Simulation summary

| formula | symmetry | system | theory | remark | result |
|---|---|---|---|---|---|
| CaNi2Zn10 | Fmmm | - | r²SCAN | - | bare Drude plasma energy 5.08 eV; smallest principal Drude plasma energy ħω_p 4.94 eV; ħω of the lowest plasmon 12.46 eV; plasmonic quality factor −ε1/ε2 at 633 nm 0.49; opaque-surface solar absorptance α_sol 27 %; light transmittance τv of a 10 nm layer 20 % |
| lanthanum iron borate | R32 | - | r2SCAN+U and HSE06 | - | optical permittivity ε_opt 3.90; RI 1.97; birefringence magnitude 0.087; optical reflectivity at photon energies below Eg 0.107; αe 24.2 Å³ per formula unit; largest ωLO among the polar modes 1425 cm^-1 |
| C6H4B2Cl6N2Se | C2/c | - | r2SCAN+rVV10 | - | N 2p orbital occupancy per atom 3.5; barycentre of the filled part of the N 2p band referenced to the valence band edge Ev -5.62 eV; Se 4p orbital occupancy per atom 3.0; barycentre of the filled part of the Se 4p band referenced to the valence band edge Ev -3.71 eV; Cl 3p orbital occupancy per atom 5.3; barycentre of the filled part of the Cl 3p band referenced to the valence band edge Ev -1.88 eV |
| Pt2STe3 | C2/m | - | r2SCAN+D3(BJ) | - | mean interlayer distance 6.030 angstrom |
| ordered Mg0.5Hg0.5Se | P3m1 | - | r2SCAN+rVV10 | - | shear modulus μ 13.9 GPa; Young modulus 38.4 GPa; ν 0.38; mass per unit volume 5.78 g/cm³; hydrostatic bulk modulus 51.4 GPa; universal anisotropy factor AU 0.27 |
| ordered Sn0.875Ge0.125O2 | Immm | Cl at the O position (ClO), site 8l at 0 0.19 0.38 | r2SCAN with HSE06 band edges | further charges may be stable | charge-state transition level (0/+1) referenced to the VBM 2.81 eV; donor ionization energy (0/+1) 0.02 eV |
| MnSnO4 | I41md | - | r²SCAN | - | mass per unit volume 6.17 g/cm³; E_compound − E_competing phases 69 meV per atom; cohesive energy of the solid 4.85 eV per atom |
| Mg5P8 | C2/m | - | r²SCAN | - | E_hull 77 meV per atom; cohesive energy of the solid 3.26 eV per atom; mass per unit volume 2.57 g/cm³ |
| bilayer with SnO on top of HgI2 | - | - | r2SCAN+rVV10 | - | interface binding energy 8.42 meV/Å²; interlayer separation 3.88 angstrom; potential step due to the interface dipole -0.0772 eV |
| HgZn2S3 | Fdd2 | V on Zn's site, site 8a at 0 0 1.0 | r2SCAN with HSE06 band edges | - | zero-phonon line for electron capture in charge state +2 1.77 eV; reorganization energy for electron capture by the q = +2 defect 0.34 eV; average phonon energy for electron capture in charge state +2 36 meV; lower bound to the Huang-Rhys S factor for electron capture at a centre in charge state +2 9.7; classical ΔEb for nonradiative electron capture at charge +2 1.48 eV; PL band maximum ħω_max for radiative capture of a CBM electron in charge state +2 1.43 eV |
| RbAl(NH2)4 | P4/n | - | r2SCAN+rVV10 | - | mean Bader charge on rubidium atoms 0.85 e; mean Bader charge on aluminum atoms 2.51 e; mean Bader charge on nitrogen atoms -1.58 e; mean Bader charge on hydrogen atoms 0.37 e |
| Li2RuBr6 | P-31m | freestanding sheet, 2 layers | rVV10 | - | cleaving energy 0.29 J m-2 |
| Hf3N4 | C2/m | Co on Hf's site, site 4i at 0.23 0 0.73 | HSE | further charges may be stable | charge-state transition level (+2/+3) referenced to the VBM 0.55 eV; charge-state transition level (+2/+3) under the CBM 1.34 eV; charge-state transition level (-1/+2) referenced to the VBM 0.73 eV; charge-state transition level (-1/+2) under the CBM 1.16 eV; charge-state transition level (-2/-1) referenced to the VBM 0.93 eV; charge-state transition level (-2/-1) under the CBM 0.95 eV |
| Ti6FeGe2 | P-62m | - | r²SCAN | - | electric field gradient (EFG) Vzz at iron nuclei 9.55 ×10²¹ V/m²; asymmetry parameter of the electric field gradient at Fe 0.01; electric field gradient (EFG) Vzz at germanium nuclei 11.9 ×10²¹ V/m²; asymmetry parameter of the electric field gradient at Ge 0.00; absolute value of eQV_zz/h at the germanium nucleus 56.2 MHz; highest nuclear quadrupole resonance frequency of germanium 9.37 MHz |
| ordered Ga0.2Al0.8N | P3m1 | - | HSE | - | theoretical min. direct gap 4.39 eV; theoretical band gap with SOC 4.39 eV; mass per unit volume 3.89 g/cm³; E_compound − E_competing phases 5 meV per atom |
| Fm-3m NiSi2(110) on F-43m BN(110) | - | - | r2SCAN+rVV10 with HSE06 band edges | this method failed a lab check: a barrier's change between two metals on one substrate | Schottky barrier Φn 2.14 eV; Schottky barrier Φp 3.65 eV |